First-principles data

Crystal, Symmetry, Functional, Mean net atomic charge of Y from Bader analysis [e], Mean net atomic charge of Rh from Bader analysis [e], Mean net atomic charge of Sn from Bader analysis [e]
Y2Rh2Sn3, "C2/m, #12", r2SCAN meta-GGA, 1.65, -1.35, -0.21